Q: What does the study of a defect in HSE06 (with r2SCAN's lattice and size correction) give for a H interstitial defect (Hᵢ) in Ga₂BAs₃ [Cmc2₁, no. 36]?
A: The HSE06 donor charge transition level below the conduction band minimum is 1.07 eV, the acceptor transition level of the defect above the valence band maximum (HSE06) is 0.43 eV, the HSE06 trap depth of the deepest defect level, relative to the nearest band edge is 0.43 eV and the formation energy of interstitial H⁺ at the valence band maximum (HSE06, relative to H₂ gas) is 1.70 eV.